{"formula": "LaZn2Ge2 (lanthanum zinc germanide)", "sg": "C2/m", "xc": "PBEsol", "lowest zone-center optical phonon frequency (negative if imaginary) [1/cm]": 46.99, "e-ph coupling constant": 0.674, "electron MFP at 300 K [nm]": 5.111}
{"formula": "SbNTe", "sg": "P21/c", "case": "+3% biaxial strain in the (001) plane", "xc": "HSE06+D3(BJ)", "remark": "doubtful: the result may have an error that comes from the set-up or the analysis", "lowest zone-center optical phonon frequency (negative if imaginary) [1/cm]": -29.59}
{"formula": "RbTaF6", "sg": "Fm-3m", "case": "+3% uniaxial strain along [111]", "xc": "PBEsol", "remark": "doubtful: two programs disagree under PBEsol", "lowest zone-center optical phonon frequency (negative if imaginary) [1/cm]": 19.59}
{"formula": "GaAlO3 (gallium aluminum oxide)", "sg": "R32", "xc": "PBEsol", "lowest zone-center optical phonon frequency (negative if imaginary) [1/cm]": 191.2, "mean phonon thermal conductivity κph at a temperature of 300 K [W/m·K]": 14.07, "in-plane (⊥ c) lattice thermal conductivity at 300 K [W/m·K]": 13.47, "lattice thermal conductivity κL along c at 300 K [W/m·K]": 15.26, "direction-averaged lattice contribution to the thermal conductivity at 300 K with every element isotopically pure [W/m·K]": 14.17}